{"compound": "YV2Ge2", "space_group": "I4/mmm", "method": "PBEsol+DMFT", "electronic heat capacity coefficient γ [mJ/(mol K²)]": 6.515}
{"compound": "Co3Ni4", "space_group": "C2/m", "method": "PBEsol+DMFT", "electronic heat capacity coefficient γ [mJ/(mol K²)]": 163.73}
{"compound": "Ca-Mg-Cu compound CaMg2Cu4", "space_group": "I4/mmm", "method": "r2SCAN meta-GGA", "energy above hull [meV/atom]": 71, "cohesive energy [eV/atom]": 3.07, "states at Fermi level [per eV per atom]": 0.35, "unenhanced Sommerfeld coefficient [mJ/(mol K²)]": 5.74, "density [g/cm³]": 4.84}
{"compound": "Ba-Rh-Pd-In compound Ba2RhPdIn6", "space_group": "Immm", "method": "r2SCAN meta-GGA", "energy above hull [meV/atom]": 111, "cohesive energy [eV/atom]": 3.31, "states at Fermi level [per eV per atom]": 0.34, "unenhanced Sommerfeld coefficient [mJ/(mol K²)]": 8.0, "density [g/cm³]": 6.92}